First-principles data

formula	space group	functional	CIE L*	a* value	CIELAB yellow-blue coordinate b*	CIELAB chroma C*
elemental bismuth-IV	Cmce, orthorhombic	r²SCAN+rVV10	90	0.00	2	2
Ba2Mg6In	C2/m, monoclinic	r2SCAN	85	0.00	1	1
Ti2NiPtCu2Al2	P-4m2	r2SCAN	73	3	4	5
TiIrSi	P-62m, hexagonal	r2SCAN	76	2	4	4
Ti5MoBi2	I4/mmm	r2SCAN	78	-1	1	2
Y5As4Te	Immm	r²SCAN+rVV10	65	-3	-2	3
LaNi2SbP	P4/nmm, tetragonal	r2SCAN	74	0.00	3	3
Pd8Al2Sn	Immm, orthorhombic	r2SCAN	84	-1	3	4
Sc2Al3	Fdd2, orthorhombic	r2SCAN	77	3	4	5
Mg4Ag5Zn	P4/mmm	r2SCAN	87	-3	-5	6
MnFe2Co	I4/mmm, tetragonal	r2SCAN	81	1	-3	3
SnTaTe2	P63/mmc, hexagonal	r²SCAN+rVV10	70	4	1	4
ordered Sn0.2Ge0.8Se	C2/m, monoclinic	r2SCAN	87	-5	1	5
Rh5Pt4Ga4	I4/m, tetragonal	r2SCAN	83	0.00	2	2
Pt2InBi	P-6m2, hexagonal	r2SCAN	83	-2	8	8
Rh5Be7	Immm, orthorhombic	r2SCAN	77	-1	0.00	1
Sc5Zn2Sb	I4/mcm	r2SCAN	72	4	5	6
ordered BaZn2Ga1.5Al0.5	P-4m2, tetragonal	r2SCAN	78	-1	-2	2
CaGaSn2	P4/mmm, tetragonal	r2SCAN	91	-1	-1	1
Pt3Ge2Si2	C2/m	r2SCAN	79	-2	5	5
Nb4SiB	P4/mcc, tetragonal	r2SCAN	80	1	3	4
NaCl3	Pm-3n	r2SCAN	91	-2	10	10
NbCr2P	Cmcm, orthorhombic	r2SCAN	78	2	0.00	2
Mg5Zn4Sn	P4/mmm, tetragonal	r2SCAN	91	2	-2	3
La3P2	P-3m1, trigonal	r²SCAN+rVV10	58	-5	-11	12
Fe5Ga2Al	I4/mmm, tetragonal	r2SCAN	76	-2	-2	3
CaCu9In2	R-3m	r2SCAN	86	1	5	5
ScNiIrSi3	I4/mmm, tetragonal	r2SCAN	74	-2	0.00	2
NaInGe	F-43m, cubic	r2SCAN	71	5	-12	13
BaCaSn2	Cmcm	r2SCAN	75	-2	-1	2
YbMg2Sb2	P-3m1, trigonal	r²SCAN+rVV10	64	-1	-10	10
Li2PdCl5	Cmcm, orthorhombic	r²SCAN+rVV10	62	7	13	15